DFT results

Calculations on SrZrPd<sub>2</sub>Bi<sub>2</sub> (space group R3m) with PBEsol yield a unit cell volume (hexagonal axes) of 447.3 Å³ and a number of atoms in the cell of 18.